{"compound": "NiVO₄", "space_group": "P2/c, monoclinic", "method": "SevenNet-0 (machine-learned potential)", "volume of the unit cell [Å³]": 124.1, "number of formula units Z": 2, "volume per atom [Å³]": 10.34}
{"compound": "Ta3W2CN4", "space_group": "P3m1", "method": "HSE06", "conventional cell volume [Å³]": 104.9, "number of atoms in the cell": 10}
{"compound": "BaMo₆Se₆S₂", "space_group": "R3̄, rhombohedral", "method": "PBE", "volume of the conventional unit cell (hexagonal axes) [Å³]": 994.9, "number of atoms in the cell": 45}
{"compound": "CSn3", "space_group": "P3m1", "method": "HISS", "cell volume V [Å³]": 274.6, "number of atoms in the cell": 12, "volume per atom [Å³]": 22.89}
{"compound": "cubic Rb₂S", "method": "r2SCAN", "cell volume (Z = 4) [Å³]": 469.9}
{"compound": "MnO₂", "space_group": "P2/m, monoclinic", "method": "PBE", "unit cell volume [Å³]": 169.4, "number of formula units Z": 6}
{"compound": "AuAlS₂", "space_group": "R3̄m, rhombohedral", "method": "r2SCAN+D3(BJ)", "unit cell volume (hexagonal axes, Z = 3) [Å³]": 227.8}
{"compound": "Ca₃AgGa₃", "space_group": "C2/m, monoclinic", "method": "r2SCAN", "unit-cell volume [Å³]": 684.9, "number of formula units Z": 4}
{"compound": "BaYCuTe₃", "space_group": "Cmcm, orthorhombic", "method": "WC", "unit-cell volume [Å³]": 720.2, "number of atoms in the cell": 24}
{"compound": "Ag₂SiO₃", "space_group": "Aem2, orthorhombic", "method": "r2SCAN", "conventional cell volume (Z = 4) [Å³]": 335.3, "volume per atom [Å³]": 13.97}
{"compound": "Mg2SiO4", "space_group": "I4/mmm", "method": "rigid-ion Morse (force field)", "unit cell volume [Å³]": 133.8, "number of atoms in the cell": 14, "volume per atom [Å³]": 9.559}
{"compound": "Pb₃WO₆", "space_group": "Cmc2₁, orthorhombic", "method": "PBE", "cell volume (Z = 4) [Å³]": 825.6, "volume per atom [Å³]": 20.64}
{"compound": "FeCo₂Pd₂", "space_group": "P1̄, triclinic", "method": "PBEsol", "volume of the unit cell (Z = 1) [Å³]": 62.13}
{"compound": "wurtzite-stannite Cu₂ZnGeS₄", "method": "HSE06", "cell volume [Å³]": 302.9, "number of atoms in the cell": 16}
{"compound": "BaMgSe₂", "space_group": "P4/mmm, tetragonal", "method": "PBEsol", "volume of the unit cell (4 atoms) [Å³]": 116.7, "volume per atom [Å³]": 29.18}
{"compound": "KTl₂In₃Te₂Se₄", "space_group": "I4/mcm, tetragonal", "method": "r2SCAN+rVV10", "cell volume V (48 atoms) [Å³]": 1426}